Np-237 Mossbauer data on Rb₃NaNp₂Te₆ (space group C2/m, monoclinic) was studied in r²SCAN+rVV10, where its Np isomer shift relative to NpAl₂ equals 4 mm/s.
Np-237 Mossbauer data on Np₂SnCl₈ (space group C2/m, monoclinic) was studied in r²SCAN+rVV10, where its Np isomer shift relative to NpAl₂ equals 32 mm/s.
Within r2SCAN, Np-237 Mossbauer data on Na₂CeNpCl₈ (space group P1̄, triclinic) is found to have a Np isomer shift relative to NpAl₂ of 30 mm/s.
Np-237 Mossbauer data on Na₂Cu₂NpSe₄ (space group C2/m, monoclinic) was studied in r2SCAN, where its Np isomer shift relative to NpAl₂ equals 4 mm/s.
Within r²SCAN+rVV10, the 237Np Mössbauer spectrum of Ba3MnNpS6 (space group R-3c) is found to have a Np isomer shift relative to NpAl₂ of -3 mm/s.